compound & space group & functional & remark & result \\
\hline
cadmoindite (CdIn$_{2}$S$_{4}$) & - & r²SCAN+rVV10 & - & conventional cell volume (56 atoms) 1285 Å³; volume per atom 22.94 Å³ \\
Y4Hf2As5P & Cm & DFT (r2SCAN) & - & conventional cell volume (24 atoms) 536.9 Å³ \\
AcFeO3 & Imma & r²SCAN+U & - & conventional cell volume (Z = 4) 254.0 Å³; volume per atom 12.70 Å³ \\
D019 Co3Pt & P63/mmc & DFT (r2SCAN) & - & conventional cell volume (8 atoms) 96.00 Å³ \\
Ga1 Ru1 Zr1 & P$\bar{6}$2m, No. 189 & hybrid DFT (HSE06) & - & conventional cell volume (Z = 3) 146.9 Å³ \\
Fe1 Si2 Ti2 & C2/m, No. 12 & DFT (r2SCAN) & - & conventional cell volume (20 atoms) 279.0 Å³ \\
Cs4V2O7 & C2/m & r²SCAN+U & - & conventional cell volume (Z = 2) 567.8 Å³; volume per atom 21.84 Å³ \\
Lu2 O7 Si2 & P2$_{1}$/c, No. 14 & DFT (r2SCAN) & - & conventional cell volume 272.9 Å³; number of atoms in the cell 22; volume per atom 12.41 Å³ \\
Fe4Pt3Pd & Cmmm & DFT (PBE) & - & conventional cell volume 223.2 Å³; number of atoms in the cell 16 \\
cubic V$_{3}$Si & - & DFT (PBEsol) & - & conventional cell volume 100.6 Å³; number of formula units Z 2 \\
Cr2 Ni1 S2 Se2 & C2/m, No. 12 & DFT (r2SCAN) & - & conventional cell volume (14 atoms) 246.4 Å³ \\
Ba1 H3 Na1 & I4/mcm, No. 140 & DFT (r2SCAN) & - & conventional cell volume 314.8 Å³; number of formula units Z 4; volume per atom 15.74 Å³ \\
Be2 N3 Sb1 & Cmc2$_{1}$, No. 36 & PET-OMat-S (machine-learned potential) & - & conventional cell volume (Z = 4) 236.6 Å³ \\
Mn1 V1 Zr2 & R$\bar{3}$m, No. 166 & SevenNet-l3i5 (machine-learned potential) & - & conventional cell volume (hexagonal axes) 215.4 Å³; number of atoms in the cell 12; volume per atom 17.95 Å³ \\
As1 Ga2 N1 & R3m, No. 160 & DFT (PBEsol) & - & conventional cell volume (hexagonal axes) 200.1 Å³; number of formula units Z 3 \\
Zr2Pd5Zn5 & Cm & DFT (r2SCAN) & - & conventional cell volume 385.3 Å³; number of formula units Z 2 \\
Au1 Zn1 & R$\bar{3}$m, No. 166 & DFT (PBEsol) & - & conventional cell volume (hexagonal axes) 91.97 Å³; number of atoms in the cell 6 \\
Ga5 In1 P2 Sb4 & P3m1, No. 156 & MACE-MPA-0 (machine-learned potential) & - & conventional cell volume 333.9 Å³; number of formula units Z 1; volume per atom 27.82 Å³ \\
Hg2 Ni1 O6 W1 & R3, No. 146 & r²SCAN+U & - & conventional cell volume (hexagonal axes, Z = 6) 859.2 Å³ \\
Ga1 Ge2 Sn1 Sr2 Zn4 & Amm2, No. 38 & OFR2 & - & conventional cell volume (20 atoms) 413.6 Å³; volume per atom 20.68 Å³ \\
Cs5AgCl4 & I4/mmm & DFT (PBEsol) & - & conventional cell volume (20 atoms) 851.7 Å³; volume per atom 42.59 Å³ \\
Br6 Rb2 Ti1 & Fm$\bar{3}$m, No. 225 & r²SCAN+rVV10 & - & conventional cell volume 1122 Å³; number of formula units Z 4 \\
Hf3 N4 Ti1 & Cmmm, No. 65 & PET-MAD-S 1.6 (machine-learned potential) & - & conventional cell volume 178.5 Å³; number of formula units Z 2 \\
Al4 Ba3 O22 Sb2 Si4 & P$\bar{3}$, No. 147 & DFT (r2SCAN) & - & conventional cell volume (35 atoms) 521.9 Å³; volume per atom 14.91 Å³ \\
Nb3Ir2 & P4/mmm & DFT (PBEsol) & - & conventional cell volume (Z = 2) 160.3 Å³ \\
Cr1 Cu1 O5 V1 & C2/c, No. 15 & DFT (r2SCAN) & - & conventional cell volume 364.2 Å³; number of atoms in the cell 32; volume per atom 11.38 Å³ \\
trigonal Te & - & r²SCAN+D4 & - & conventional cell volume (3 atoms) 104.6 Å³ \\
CsOs3W2O14 & R-3m & r²SCAN+U & - & conventional cell volume (hexagonal axes) 1081 Å³; number of atoms in the cell 60 \\
Al2 B2 Ba1 O7 & R32, No. 155 & CHGNet 0.3.0 (machine-learned potential) & - & conventional cell volume (hexagonal axes) 554.6 Å³; number of atoms in the cell 36 \\
Fe2 Pd2 Sc1 Zr3 & I4mm, No. 107 & PET-OMat-S (machine-learned potential) & doubtful: it relaxed to a cell whose proportions differ from the given one's by over 8% & conventional cell volume (Z = 2) 274.4 Å³ \\
S1 Sb1 Te2 Y2 & P$\bar{3}$m1, No. 164 & DFT (r2SCAN) & - & conventional cell volume 169.3 Å³; number of formula units Z 1; volume per atom 28.21 Å³ \\
Sc6GeTe5 & C2/m & DFT (r2SCAN) & - & conventional cell volume 597.6 Å³; number of formula units Z 2 \\